Computed values

According to r²SCAN+rVV10, tetragonal CuAuIn$_{2}$Se$_{4}$ in I-42m has an Im ε$_{inter}$ at ħω = 3 eV of 6.0 and an Im ε$_{inter}$ at ħω = 5 eV of 8.1.

According to r2SCAN, tetragonal Dy$_{2}$MgGe$_{2}$ in P4/mbm has an Im ε$_{inter}$ at ħω = 0.5 eV of 16, an Im ε$_{inter}$ at ħω = 0.75 eV of 20, an Im ε$_{inter}$ at ħω = 1 eV of 17, an Im ε$_{inter}$ at ħω = 1.25 eV of 14, an Im ε$_{inter}$ at ħω = 1.5 eV of 15 and an Im ε$_{inter}$ at ħω = 2 eV of 18.

According to r2SCAN, cubic LiZn$_{13}$ in Fm-3c has an Im ε$_{inter}$ at ħω = 0.5 eV of 15, an Im ε$_{inter}$ at ħω = 0.75 eV of 55, an Im ε$_{inter}$ at ħω = 1 eV of 58, an Im ε$_{inter}$ at ħω = 1.25 eV of 71, an Im ε$_{inter}$ at ħω = 1.5 eV of 79 and an Im ε$_{inter}$ at ħω = 2 eV of 38.

According to r2SCAN, hexagonal LaRh$_{4}$Ga$_{6}$ in P-6m2 has an Im ε$_{inter}$ at ħω = 0.5 eV of 129, an Im ε$_{inter}$ at ħω = 0.75 eV of 67, an Im ε$_{inter}$ at ħω = 1 eV of 53, an Im ε$_{inter}$ at ħω = 1.25 eV of 28, an Im ε$_{inter}$ at ħω = 1.5 eV of 21 and an Im ε$_{inter}$ at ħω = 2 eV of 19.

According to r2SCAN, tetragonal LaIrPtP$_{2}$ in P4/nmm has an Im ε$_{inter}$ at ħω = 3 eV of 11 and an Im ε$_{inter}$ at ħω = 5 eV of 9.4.